Simulation summary

NiInGaTe4 [I-4]
functional: MACE-MPA-0 (machine-learned potential)
cell volume V (14 atoms): 436.0 Å³

GaInN2 (gallium indium nitride) [I-42d]
functional: PET-OMAD-S (machine-learned potential)
cell volume V: 212.8 Å³
number of formula units Z: 4
volume per atom: 13.30 Å³

intermetallic Co4CuAl5 [P4/mmm]
functional: r2SCAN meta-GGA
cell volume V: 116.8 Å³
number of atoms in the cell: 10

YAuGe (yttrium gold germanide) [Cmc21]
functional: PET-OMAD-S (machine-learned potential)
cell volume V: 243.0 Å³
number of formula units Z: 4